Computed values

Zr2MnFe (Fm-3m)
functional: r²SCAN
total magnetic moment: 3.79 μB/formula unit

Sc2SCl2 (P-31m, #162)
functional: r²SCAN
total magnetic moment: 0.00 μB/formula unit

CoBO3 (R-3c, #167)
functional: r2SCAN+U
total magnetic moment: 0.00 μB/formula unit

Ta6Cr2MoCo3 (Immm)
functional: AM05
remark: another spin order may be lower
total magnetic moment: 3.03 μB/formula unit